Calculated properties

Task: estimate the DFT (r2SCAN) result for AsNiSc in #194 (spin-unpolarized).
Answer: density 6.25 g/cm³, cohesive energy 4.91 eV/atom and states at Fermi level 0.30 per eV per atom

Q: What does r2SCAN+rVV10 give for In3PdPt2 in #65?
A: The density is 11.54 g/cm³, the energy above competing phases is 21 meV/atom, the cohesive energy is 4.68 eV/atom and the states at Fermi level is 0.29 per eV per atom.